DFT results

Within r2SCAN+D3, ZrCl4 (space group #13) is found to have a formation energy of -2.1 eV per atom. In experiments on it, the formation enthalpy is -980 kJ/mol (monoclinic). Within r2SCAN+rVV10, KNaGe2Br6 (space group C2/c) is found to have a formation energy of -1.1 eV per atom. Mo9Hf7Si8 (space group #6) was studied in r2SCAN, where its formation energy equals -0.7 eV per atom. Within PBEsol, Sc4Ba3O9 (space group #148) is found to have a formation energy of -3.3 eV per atom. Within r2SCAN, CuPdRhTi (space group #216) is found to have a formation energy of -0.5 eV per atom. Within r2SCAN, Mn2CeSi2 (space group #139) is found to have a formation energy of -0.6 eV per atom. C34H28O2 (space group #2) was studied in r2SCAN+rVV10, where its formation energy equals -0.1 eV per atom. Within r2SCAN+rVV10, Y5C2Te3 (space group #194) is found to have a formation energy of -1.2 eV per atom. The random-alloy phase of TaIr0.75Co2.25 (space group #221) was studied in r2SCAN, where its formation energy equals -0.2 eV per atom. Within r2SCAN+rVV10, GaSnO3(NO) (space group Pc) is found to have a formation energy of -1.2 eV per atom. AgMo3 (space group #65) was studied in SCAN, where its formation energy equals 0.3 eV per atom. Within r2SCAN, LaCuO2 (space group P63/mmc) is found to have a formation energy of -2.5 eV per atom. Within r2SCAN, RuCr2 (space group #227) is found to have a formation energy of 0.2 eV per atom. KCdCO3Cl (space group P-6m2) was studied in SevenNet-l3i5+D3(BJ) (machine-learned potential), where its formation energy equals -1.6 eV per atom. Cd2SrAs2 (space group #62) was studied in r2SCAN+rVV10, where its formation energy equals -0.7 eV per atom. SnGaSr2 (space group #11) was studied in r2SCAN, where its formation energy equals -0.7 eV per atom. Zn2CdS3 (space group #9) was studied in r2SCAN+rVV10, where its formation energy equals -0.9 eV per atom. Within r2SCAN+rVV10, AgCuIn2Se4 (space group I-4) is found to have a formation energy of -0.5 eV per atom. VTi4O8 (space group #1) was studied in r2SCAN+U, where its formation energy equals -2.9 eV per atom. Within r2SCAN, PtZnTeO6 (space group #102) is found to have a formation energy of -1.1 eV per atom. Within r2SCAN, CdHgMn2 (space group #225) is found to have a formation energy of 0.1 eV per atom. V2ZrScP2 (space group #107) was studied in PET-OMAD-S (machine-learned potential), where its formation energy equals -1.2 eV per atom. Nb3TiGe2Sn2 (space group #156) was studied in OFR2, where its formation energy equals -0.2 eV per atom. Within r2SCAN+rVV10, C14H18Br2I2N2 (space group #2) is found to have a formation energy of -0.1 eV per atom.